Simulation summary

[r2SCAN] U4Os7Be6 (Im-3m): shear modulus = 76 GPa, Young's modulus = 203 GPa
[r2SCAN] Bi6O8S (R-3), neutral missing sulfur atom, S-rich limit: formation energy = 3.10 eV
[r2SCAN+rVV10] Hf2Sb3 (P4/nmm): density = 10.15 g/cm³, energy above competing phases = 107 meV/atom, cohesive energy = 4.81 eV/atom, states at Fermi level = 0.32 per eV per atom
[r2SCAN] V2Ni6Pt (C2/m): field gradient Vzz (V) = 0.86 ×10²¹ V/m², field gradient's asymmetry (V) = 0.82, quadrupole coupling size (V) = 1.08 MHz, highest NQR line (V) = 0.214 MHz
[r2SCAN] PtGe2 (Pnnm): resistivity at 300 K = 27.6 μΩ cm [measured: resistivity = 28.2 μΩ cm]
[r2SCAN] ErBi2O4I (P4/mmm): field gradient Vzz (Bi) = -21.7 ×10²¹ V/m², field gradient's asymmetry (Bi) = 0.00, quadrupole coupling size (Bi) = 222 MHz, highest NQR line (Bi) = 36.9 MHz, field gradient Vzz (O) = 6.32 ×10²¹ V/m², field gradient's asymmetry (O) = 0.82
[r2SCAN] Ba3TiO5 (I4/mcm): volume = 17.6 Å³ per atom
[HSE06] Lu2AsBi (R-3m), (0001)-plane biaxial strain: -1.2% (remark: without LO-TO splitting): highest zone-center phonon frequency = 171 cm⁻¹
[r2SCAN+rVV10] NiSCl (Pmmn): volume = 17.9 Å³ per atom
[PET-OMat-S (machine-learned potential)] ordered Al0.125In0.375Ga0.5P0.75Sb0.25 (Pm): shear modulus (Hill average) = 32.62 GPa, Young's modulus (Hill average) = 82.66 GPa, highest zone-centre vibration of the computed cell = 400.9 cm⁻¹, energy of mixing from In2Ga2P3Sb and Al2Ga2P3Sb in the R3m structure = 1.521 meV/atom, Poisson's ratio (Hill average) = 0.267, Vickers hardness (empirical estimate) = 4.926 GPa
[PBEsol] Zn3Se2Te (I-4m2): calculated band gap = 0.99 eV
[r2SCAN] BaLaAu (I4mm): mean Bader basin volume (Ba) = 34.8 Å³, mean Bader basin volume (La) = 37.9 Å³, mean Bader basin volume (Au) = 38.5 Å³
[r2SCAN] Ti4ZnInC2 (P-6m2): plasma frequency = 3.85 eV, rms Fermi velocity = 4.24 ×10⁵ m/s, resistivity times mean free path = 14.9 ×10⁻¹⁶ Ω m², lowest plasma frequency = 1.50 eV, highest plasma frequency = 4.59 eV, resistivity times mean free path along best axis = 10.7 ×10⁻¹⁶ Ω m²
[r2SCAN] Ba8SrIn4N (I4/m): net magnetic moment = 0.00 μB per atom
[r2SCAN] SrMg2Cl6 (P-31m): net magnetic moment = 0.00 μB per atom
[r2SCAN] LaPd3B (P4mm): plasma frequency = 3.44 eV, rms Fermi velocity = 6.37 ×10⁵ m/s, resistivity times mean free path = 30.5 ×10⁻¹⁶ Ω m², lowest plasma frequency = 3.10 eV, highest plasma frequency = 3.60 eV, resistivity times mean free path along best axis = 27.8 ×10⁻¹⁶ Ω m²
[r2SCAN] La5Pb3 (P63/mcm), (10-12) surface: work function = 3.13 eV
[HSE06 with spin–orbit coupling] BiPtSbO6 (P-31c), electrons: highest power factor over relaxation time (300 K) = 19 ×10¹⁰ W/(m K² s), highest power factor over relaxation time (600 K) = 37 ×10¹⁰ W/(m K² s), highest power factor over relaxation time (900 K) = 44 ×10¹⁰ W/(m K² s)
[r2SCAN+rVV10] InAlSnO5 (P2/m): density = 5.72 g/cm³, energy above competing phases = 53 meV/atom, cohesive energy = 5.34 eV/atom
[r2SCAN] Mo0.233Mn0.767B (Cmcm), disordered solid solution: mean sizes of spin moments in atomic spheres (Mn) = 2.46 μB, mean sizes of spin moments in atomic spheres (Mo) = 0.05 μB, mean sizes of spin moments in atomic spheres (B) = 0.08 μB
[r2SCAN] Ti2Pd2InSb (I-42d): formation energy = -0.60 eV per atom
[r2SCAN+rVV10] C10H4F4O2 (P-1): hole mass (at 13° from [101]) = 25 m_e, hole mass (at 16° from [11−1]) = 33 m_e, hole mass (at 12° from [011]) = 48 m_e
[r2SCAN+D3(BJ)] SeTe (C2/m), (001)-plane biaxial strain: +2%: lattice constant a = 6.082 Å, lattice constant b = 9.017 Å, lattice constant c = 4.755 Å, density = 5.589 g/cm³, mean distance to the nearest neighbour = 2.584 Å, shortest distance from Te to its first shell of neighbours = 2.837 Å
[r2SCAN] Ca8Au2Sn (C2/m): electrons per atom (filled shells, Au 5d) = 9.8, band centre from the Fermi level (filled shells, Au 5d) = -4.90 eV, electrons per atom (filled shells, Sn 5s) = 1.8, band centre from the Fermi level (filled shells, Sn 5s) = -7.09 eV, electrons per atom (filled shells, Sn 5p) = 4.4, band centre from the Fermi level (filled shells, Sn 5p) = -1.75 eV
[PET-MAD-S 1.6 (machine-learned potential)] Ta2WSe4Te2 (P3m1), selenium-site arsenic (site 2 of 4), 1 in every 16 substituted (remark: doubtful: it includes the strain energy of another functional's geometry): substitution energy = 1.45 eV
[r2SCAN+U] Ba3Mn2TaO9 (C2/m): energy above hull = 36 meV/atom, density = 7.28 g/cm³, formation energy with spin-orbit coupling = -2.861 eV/atom
[r2SCAN] Dy5Ni2Sb (I4/mcm) (remark: metallic, and in good metals electrons carry most of the heat): electronic thermal conductivity by Wiedemann Franz at 300 K = 3.8 W/(m K), bulk over shear modulus = 2.78, longitudinal sound speed = 3.34 km/s, transverse sound speed = 1.65 km/s, mean sound speed = 1.85 km/s, Debye temperature = 191 K, minimum lattice thermal conductivity = 0.44 W/(m K)
[r2SCAN+rVV10] PbIrBr6 (C2/m): absorption of a small sphere in water (400 to 700 nm) = 3.8 μm²/μm³, absorption of a small sphere in water (700 to 1350 nm) = 3.6 μm²/μm³
[r2SCAN] Hf4GaP (I422): mean interband ε2 from 800 to 2500 nm = 26
[r2SCAN] Y6GaSe5 (C2/m): bulk modulus = 75 GPa
[optB86b-vdW+SOC] CaScMn2Ge2 (P-3m1): net magnetic moment = 1.10 μB per atom
[HSE06] BeThN2 (Cmcm): calculated band gap = 0.63 eV